CaAl2O(BO3)2 (R-3c), F on O's site, site 6a at 0 0 0.25, in the growth that favours it most
functional: r2SCAN with HSE06 band edges
defect formation energy with E_F halfway between the VBM and CBM: 0.16 eV

MoTe2 (P-6m2), F on Te's site, site 2h at 1/3 2/3 0.08, in the growth that favours it most
functional: r2SCAN+rVV10 with HSE06 band edges
defect formation energy with E_F halfway between the VBM and CBM: 1.83 eV

ordered MgSn0.5Si0.5P2 (I-4), magnesium-on-tin antisite defect, growth conditions giving the lowest defect formation energy
functional: r2SCAN with HSE06 band edges
remark: further charges may be stable
defect formation energy with E_F halfway between the VBM and CBM: 1.69 eV

Cu2CaS2 (P-3m1), fluorine substitutional on sulfur, growth conditions giving the lowest defect formation energy
functional: r2SCAN with HSE06 band edges
defect formation energy with E_F halfway between the VBM and CBM: 1.88 eV

BaGeF6 (R-3m), As on Ge's site, in the growth that favours it most
functional: r2SCAN with HSE06 band edges
defect formation energy with E_F halfway between the VBM and CBM: -0.09 eV

O1-NiO2 (P-3m1), S on O's site, in equilibrium with the phases into which the crystal would decompose
functional: r2SCAN+rVV10 with HSE06 band edges
defect formation energy with E_F halfway between the VBM and CBM: 7.42 eV

tetragonal LiBO2, gadolinium substitutional on lithium, growth conditions giving the lowest defect formation energy
functional: r2SCAN with HSE06 band edges
defect formation energy with E_F halfway between the VBM and CBM: 4.46 eV

double perovskite PtZnLa2O6, vacancy on the zinc sublattice, growth conditions giving the lowest defect formation energy
functional: r2SCAN with HSE06 band edges
remark: further charges may be stable
defect formation energy with E_F halfway between the VBM and CBM: 0.25 eV

SiAs4Se8 (F-43m), tin substitutional on arsenic, growth conditions giving the lowest defect formation energy
functional: r2SCAN+rVV10 with HSE06 band edges
defect formation energy with E_F halfway between the VBM and CBM: 0.37 eV

AlK3P2 (P-1), samarium substitutional on potassium, 2i site at (0.16, 0.08, 0.81), under the growth conditions most favorable for the defect
functional: r2SCAN+rVV10 with HSE06 band edges
defect formation energy with E_F halfway between the VBM and CBM: 1.15 eV

wurtzite GaN, vacancy on the gallium sublattice, growth conditions giving the lowest defect formation energy
functional: r2SCAN with HSE06 band edges
defect formation energy with E_F halfway between the VBM and CBM: 7.10 eV

Sc2Se2S (C2/m), fluorine substitutional on selenium, growth conditions giving the lowest defect formation energy
functional: r2SCAN with HSE06 band edges
defect formation energy with E_F halfway between the VBM and CBM: 0.50 eV

CuSCN (P63mc), interstitial H, in the growth that favours it most
functional: r2SCAN with HSE06 band edges
defect formation energy with E_F halfway between the VBM and CBM: 0.97 eV

wurtzite InSb (P63mc), nickel substitutional on indium, growth conditions giving the lowest defect formation energy
functional: r2SCAN+rVV10 with HSE06 band edges
remark: further charges may be stable
defect formation energy with E_F halfway between the VBM and CBM: 1.70 eV

Ho3LiGe2O8F2 (C2/c), vacancy on the oxygen sublattice, 8f site at (0.23, 0.41, 0.67), most favorable growth conditions for the defect
functional: r2SCAN with HSE06 band edges
remark: further charges may be stable
defect formation energy with E_F halfway between the VBM and CBM: 1.00 eV

Ca4LaO10B3 (Cm), vacancy on the boron sublattice, 4b site (0.31, 0.2, 0.76), under growth conditions most favorable to the defect
functional: r2SCAN with HSE06 band edges
remark: further charges may be stable
defect formation energy with E_F halfway between the VBM and CBM: 1.41 eV

orthorhombic MgSiO3 perovskite, lithium substitutional on magnesium, growth conditions giving the lowest defect formation energy
functional: r2SCAN with HSE06 band edges
remark: further charges may be stable
defect formation energy with E_F halfway between the VBM and CBM: -1.14 eV

GaCu2BS4 (I-4), vacancy on the sulfur sublattice, growth conditions giving the lowest defect formation energy
functional: r2SCAN with HSE06 band edges
remark: further charges may be stable
defect formation energy with E_F halfway between the VBM and CBM: 1.94 eV

Ti4Ba2O9F2 (C2/m), nitrogen substitutional on oxygen, 4i site at (0.35, 0, 0.44), under the growth conditions most favorable for the defect
functional: r2SCAN with HSE06 band edges
defect formation energy with E_F halfway between the VBM and CBM: 2.15 eV

chalcopyrite SnBeP2, vacancy on the phosphorus sublattice, growth conditions giving the lowest defect formation energy
functional: r2SCAN with HSE06 band edges
defect formation energy with E_F halfway between the VBM and CBM: 1.61 eV

ordered PbZr0.5Ti0.5O3 (R3m), phosphorus substitutional on titanium, growth conditions giving the lowest defect formation energy
functional: r2SCAN with HSE06 band edges
remark: further charges may be stable
defect formation energy with E_F halfway between the VBM and CBM: 3.08 eV

Bi2O2Se (I4/mmm), Se vacancy, in the growth that favours it most
functional: r2SCAN with HSE06 band edges
remark: further charges may be stable
defect formation energy with E_F halfway between the VBM and CBM: -0.27 eV

AlPd2Hf2Sb (I-42d), arsenic substitutional on antimony, growth conditions giving the lowest defect formation energy
functional: r2SCAN with HSE06 band edges
defect formation energy with E_F halfway between the VBM and CBM: 1.14 eV

Ca3Ge4 (P63/m), N on Ge's site, site 12i at 0.09 0.35 0.1, in the growth that favours it most
functional: r2SCAN with HSE06 band edges
remark: further charges may be stable
defect formation energy with E_F halfway between the VBM and CBM: 1.91 eV